Computed values

* Hf2CoIn (P4/mmm), ferromagnetic (110) sheets with alternating magnetization: GGA-PBEsol N(E) within ~0.4 eV of EF 0.975 states/eV per atom, maximum atom-resolved spin moment 0.592 Bohr magnetons, energy relative to the ferromagnetically initialized state 1.29 meV per Co atom